DFT results

crystal & space group & theory & result \\
\hline
Pb5SSe4 & Immm & SevenNet-l3i5 (machine-learned potential) & conventional cell volume (20 atoms) 589.5 Å³ \\
Ni$_{2}$IO$_{6}$ & #5 & r2SCAN+U & unit cell volume 188.8 Å³; number of formula units Z 2 \\
molybdenum mononitride (MoN) & #194 & DFT-r2SCAN & cell volume (8 atoms) 79.92 Å³; volume per atom 9.990 Å³ \\
TaMnNi6 & P4/mmm & PET-OMat-S (machine-learned potential) & conventional cell volume (8 atoms) 94.64 Å³; volume per atom 11.83 Å³ \\